Calculated properties

When Al7Cu2Y2La (R-3m) is calculated with r²SCAN, the states at the Fermi level per eV per atom of its element (La 5d) is 0.77, the states at the Fermi level per eV per atom of its element (La 4f) is 0.073, the states at the Fermi level per eV per atom of its element (Y 4d) is 0.93, the states at the Fermi level per eV per atom of its element (Cu 3d) is 0.076 and the states at the Fermi level per eV per atom of its element (Al 3p) is 0.26. We ran r²SCAN on Al2EuSi2 (P-3m1) and found that its field gradient's asymmetry (Si) is 0.00. When holes in sulvanite-type Cu3TaS4 (P-43m) is calculated with HSE06+SOC, the Seebeck coefficient at 600 K (doping 1e+18 per cm³) is 690 μV/K, the Seebeck coefficient at 600 K (doping 1e+19 per cm³) is 492 μV/K, the Seebeck coefficient at 600 K (doping 1e+20 per cm³) is 299 μV/K and the Seebeck coefficient at 600 K (doping 1e+21 per cm³) is 127 μV/K. When K3NaPu2O9 (P-3m1) is calculated with r2SCAN+U, the magnetic moment is 0.0 μB/atom. We ran GGA-PBEsol on Ga2Ni4FeMn (P4/mmm) and found that its density of states within about 0.4 eV of the Fermi level is 0.716 states/eV per atom, its spin polarisation near the Fermi level is -40.40 % and its largest spin moment on one atom is 3.177 μB. We ran r2SCAN+U on CuCo2O4H (R-3m) and found that its bulk modulus is 216 GPa. We ran optB88-vdW on GaHgBr4 (P-1) (at 6 gigapascals) and found that its lowest optical phonon at the zone centre (negative if imaginary) is 20.34 cm⁻¹. We ran r2SCAN+D3(BJ) on PNBrCl (Cm) (2 + 2 superlattice) and found that its volume is 25 Å³/atom. We ran r²SCAN on IrKCs2F6 (Fm-3m) and found that its electrons per atom (filled shells, F 2p) is 5.7 and its band centre from the valence band top (filled shells, F 2p) is -4.78 eV. We ran r²SCAN on Sm on GaP(110) and found that its interface energy is -2.55 J/m². We ran rVV10 on AlCl2I (C2/m) and found that its lowest optical phonon at the zone centre (negative if imaginary) is 36.11 cm⁻¹. When CrBO3 (R-3c) (at 600 K) is calculated with r2SCAN+U, the cubic forces at classical thermal displacements percent of harmonic is 17, the four phonon percent of heat carrying phonons scattering is 6 and the tunnelling percent of conductivity is 2. We ran r²SCAN on Cu5ZrY4 (P4/mmm) and found that its interband ε2 (0.5 eV) is 84, its interband ε2 (0.75 eV) is 53, its interband ε2 (1 eV) is 33, its interband ε2 (1.25 eV) is 17, its interband ε2 (1.5 eV) is 9.6 and its interband ε2 (2 eV) is 7.6. When the (010) surface of Ag3BiCl7 (Cm) is calculated with r2SCAN+rVV10, the surface energy is 0.3 J/m2. When the Nb5Si3/Ge(001) interface is calculated with r²SCAN, the interface energy is 1.23 J/m². We ran r²SCAN on RbNa5Be8O11 (P-1) and found that its hole mass (at 9° from a) is 8.4 m_e, its hole mass (at 16° from c) is 16 m_e and its hole mass (at 18° from the normal to the ac plane) is 23 m_e. When LaTeF (P-6m2) is calculated with HSE, the calculated least direct gap is 1.39 eV, the calculated band gap with spin-orbit coupling is 1.09 eV and the calculated least direct gap with spin-orbit coupling is 1.09 eV. We ran r²SCAN on IrRu3 (Pmmn) and found that its volume is 14 Å³/atom. When AgAlSe2 (P3m1) is calculated with r2SCAN shifted to the HSE06 gap, the refractive index at 589 nm (across c) is 3.13 and the refractive index at 589 nm (along c) is 3.22. In experiments on AgAlSe2 (chalcopyrite, I-42d), the refractive index is 2.47. When LiLaC2O6 (C2/c) is calculated with r²SCAN, the electron mass (at 11° from a) is 13 m_e, the electron mass (along b) is 15 m_e and the electron mass (at 11° from the normal to the ab plane) is 40 m_e. When O on F's site in SnF4 (I4/mmm) (site 4c at 0 0.5 0) is calculated with DD-RSH-CAM, the transition level above valence band (0/-1) is 6.64 eV and the transition level below conduction band (0/-1) is 2.90 eV. We ran r2SCAN+rVV10 with HSE06 band edges on an antimony-on-tin substitution in ilmenite SnTiO3 (remark: further charges may be stable) and found that its unpaired electrons (charge +1) is 0.00 and its unpaired electrons (charge 0) is 1. We ran r2SCAN+U on VNbO4 (I41/a) and found that its quadrupole coupling size (V) is 4.42 MHz, its highest NQR line (V) is 0.948 MHz, its field gradient Vzz (O) is 1.85 ×10²¹ V/m², its field gradient's asymmetry (O) is 0.47, its quadrupole coupling size (O) is 1.14 MHz and its highest NQR line (O) is 0.330 MHz. We ran r2SCAN+rVV10 on Bi2SnIn6 (C2/m) and found that its width of hyperbolic range is 0.00 eV and its mean interband ε2 from 800 to 2500 nm is 78.